First-principles data

Ta3Co8Si3 (Fm-3m), no spin | r2SCAN | mean atomic volume 12 A^3/atom
kyanite (Al$_{2}$SiO$_{5}$), +3% uniaxial strain along [001], other dimensions held | PBEsol | hole eff. mass (directional harmonic avg.) 2.417 m0 | strain energy 8.224 meV atom⁻¹ | axial stress under uniaxial loading (tensile positive) 9.753 GPa